Calculated properties

PBE run on ScVSi2 (Pmn21, orthorhombic) finished: volume of the conventional unit cell (8 atoms) = 123.8 Å³, volume per atom = 15.48 Å³
PET-MAD-S 1.6 (machine-learned potential) run on Y3RhIn2Al3 (P-62m, hexagonal) finished: unit cell volume = 196.6 Å³, number of formula units Z = 1
PBEsol+D3 run on BaCaH2N2 (I41md) finished: volume of the conventional unit cell = 337.7 Å³, number of formula units Z = 4
r2SCAN run on SrNb2O6 (P-31m) finished: volume of the unit cell (Z = 1) = 129.6 Å³, volume per atom = 14.40 Å³
PBE run on NbMo2 (Fmmm, orthorhombic) finished: conventional cell volume (12 atoms) = 197.7 Å³
PET-OMAD-S (machine-learned potential) run on In4NPBi2 (P3m1, trigonal) finished: conventional cell volume = 204.8 Å³, number of formula units Z = 1, volume per atom = 25.60 Å³
PBEsol run on NbRu2Al (Fm-3m) finished: conventional cell volume = 229.8 Å³, number of formula units Z = 4
PBE run on KHgSb (P-6m2, hexagonal) finished: conventional cell volume = 111.2 Å³, number of atoms in the cell = 3
PBEsol run on CsCaI2Br (Pmmm, orthorhombic) finished: cell volume V (5 atoms) = 204.4 Å³
r2SCAN run on GaAl(PO4)2 (C2, monoclinic) finished: unit cell volume = 342.0 Å³, number of formula units Z = 2, volume per atom = 14.25 Å³
r2SCAN run on Cr2Si (Pnma, orthorhombic) finished: unit cell volume (12 atoms) = 159.5 Å³
LDA run on WCoGe (P3112) finished: volume of the unit cell = 117.0 Å³, number of atoms in the cell = 9
PET-OMAD-S (machine-learned potential) run on LiHg2InSe2S2 (P-4, tetragonal) finished: volume of the unit cell = 405.6 Å³, number of formula units Z = 2
r2SCAN run on ZrSiB (P63/mmc, hexagonal) finished: unit cell volume = 78.90 Å³, number of atoms in the cell = 6
r²SCAN+rVV10 run on Na2SbAsSeS3 (P1, triclinic) finished: unit cell volume = 195.4 Å³, number of atoms in the cell = 8
LAK run on MgAu3B (Pm-3m, cubic) finished: cell volume = 87.73 Å³, number of formula units Z = 1
r²SCAN+rVV10 run on Ba6PtTe8 (Fm-3m, cubic) finished: volume of the unit cell (60 atoms) = 2617 Å³
r²SCAN+rVV10 run on TlReCl6 (R-3, rhombohedral) finished: unit cell volume (hexagonal axes) = 594.0 Å³, number of atoms in the cell = 24
r2SCAN run on K2SnTe5 (I4/mcm, tetragonal) finished: conventional cell volume = 1146 Å³, number of formula units Z = 4
HSE06 run on Ta2MoIr (P4/mmm, tetragonal) finished: cell volume V = 65.14 Å³, number of atoms in the cell = 4
r2SCAN run on Sc4NiIr2Zn (R-3m) finished: volume of the conventional unit cell (hexagonal axes, Z = 3) = 402.0 Å³
PBEsol run on BaPtZnAl2 (I4mm) finished: cell volume = 211.5 Å³, number of formula units Z = 2
HSE06 run on Mg3Hf2TiPd6 (Cmmm, orthorhombic) finished: cell volume V (Z = 2) = 409.6 Å³
MS-B86bl run on Zr4SnC2Sb (P-6m2, hexagonal) finished: unit cell volume = 143.6 Å³, number of atoms in the cell = 8
r2SCAN run on Zr7N8 (P-1, triclinic) finished: unit cell volume = 189.8 Å³, number of atoms in the cell = 15
r²SCAN-L run on CaPt2Ge2 (I4/mmm) finished: unit cell volume = 193.3 Å³, number of atoms in the cell = 10
TM run on tungsten diboride (Pmmn, orthorhombic) finished: cell volume (Z = 2) = 56.64 Å³
PBEsol run on BaRaCaWO6 (F-43m, cubic) finished: unit cell volume = 595.5 Å³, number of formula units Z = 4
rigid-ion Morse (force field) run on magnesium orthostannate (Pbam, orthorhombic) finished: cell volume = 156.3 Å³, number of formula units Z = 2, volume per atom = 11.17 Å³
rigid-ion Morse (force field) run on Mn2ZrSnO6 (R3, rhombohedral) (remark: not the ground state) finished: unit cell volume (hexagonal axes) = 362.6 Å³, number of formula units Z = 3, volume per atom = 12.09 Å³
GFN1-xTB (tight binding) run on In2PAs (R3m, rhombohedral) finished: cell volume (hexagonal axes) = 654.4 Å³, number of formula units Z = 6
HSE06 run on K2BaMnBr6 (P-3m1, trigonal) finished: volume of the unit cell = 411.2 Å³, number of atoms in the cell = 10